CsZnAlP2 (C2/m) | HSE06 | unit-cell volume 521.2 Å³ | number of formula units Z 4
fcc gold | PBEsol | unit-cell volume 68.93 Å³ | number of atoms in the cell 4
V<sub>2</sub>MoC<sub>2</sub> (R-3m, No. 166) | r²SCAN | unit-cell volume (hexagonal axes, 15 atoms) 160.8 Å³ | volume per atom 10.72 Å³
K<sub>2</sub>SCl<sub>4</sub>I<sub>2</sub> (I4/m, No. 87) | PBEsol | unit-cell volume (Z = 2) 534.9 Å³
BaSr2F8 (Cm) | r²SCAN | unit-cell volume 351.6 Å³ | number of formula units Z 2
Ni<sub>2</sub>Sc<sub>2</sub>Ge (Immm, No. 71) | PET-OMat-S (machine-learned potential) | unit-cell volume (10 atoms) 159.1 Å³ | volume per atom 15.91 Å³
2H-molybdenum diselenide | rev-vdW-DF2 | unit-cell volume 122.9 Å³ | number of formula units Z 2
CrCu<sub>2</sub>O<sub>5</sub> (C2/c, No. 15) | r²SCAN | unit-cell volume 364.5 Å³ | number of atoms in the cell 32
ScLaSr<sub>2</sub>O<sub>5</sub> (P2<sub>1</sub>2<sub>1</sub>2<sub>1</sub>, No. 19) | r²SCAN | unit-cell volume (72 atoms) 1122 Å³
AlMg<sub>3</sub>Ba<sub>4</sub> (P4/mmm, No. 123) | HSE06 | unit-cell volume 322.9 Å³ | number of atoms in the cell 8
TcRbBr<sub>5</sub> (C2/c, No. 15) | r2SCAN+rVV10 | unit-cell volume (28 atoms) 966.6 Å³
spinel cadmium indate (Fd-3m, No. 227) | r2SCAN+rVV10 | unit-cell volume 771.6 Å³ | number of atoms in the cell 56